When SrGe4O9 (P321, #150) is calculated with r2SCAN, the mean linear thermal expansion (1000 K) is 7.9 ppm/K and the mean linear thermal expansion (1300 K) is 8.0 ppm/K. When cobalt metal (Co) (Fm-3m, #225) is calculated with r2SCAN, the mean linear thermal expansion (1000 K) is 9.1 ppm/K and the mean linear thermal expansion (1300 K) is 9.1 ppm/K.